First-principles data

Calculations on CdV2O4 (I41/a) with PBE+U (remark: other calculations of this phase find no net moment) yield a magnetic moment of 4.00 μB/formula unit. With r2SCANh, we obtain for InAlP2 (Pmc21) a magnetic moment of 0.00 μB/formula unit. With r2SCAN+rVV10, we obtain for NaHf4AlSb2N2 (P63/mmc) a magnetic moment of 0.00 μB/formula unit. With r2SCANh, we obtain for CsInSe2 (I-42d) a magnetic moment of 0.00 μB/formula unit. Calculations on MoCo7 (P-6m2) with AM05 (remark: another spin order may be lower) yield a magnetic moment of 6.82 μB/formula unit. With r²SCAN, we obtain for CaBe2N2 (I4/mcm) a magnetic moment of 0.00 μB/formula unit. Calculations on KCrAs2S7 (C2) with HSE06 (remark: other calculations of this phase find no net moment) yield a magnetic moment of 3.00 μB/formula unit. With PBE+U, we obtain for CuPbVF7 (C2) (remark: another spin order may be lower) a magnetic moment of 3.0 μB/formula unit. Calculations on InMgTiCl6 (P312) with PBEsol+U+SOC (remark: another spin order may be lower) yield a magnetic moment of 1.00 μB/formula unit. With PBEsol, we obtain for Y6Ir2Br7 (C2/m) a magnetic moment of 0.00 μB/formula unit. Calculations on Mn5CoNi4 (P4/m) with PBEsol (remark: another spin order may be lower) yield a magnetic moment of 22.09 μB/formula unit. With r²SCAN, we obtain for BaNi3Se4 (P21/c) (remark: the magnetic order is undecided) a magnetic moment of 0.47 μB/formula unit.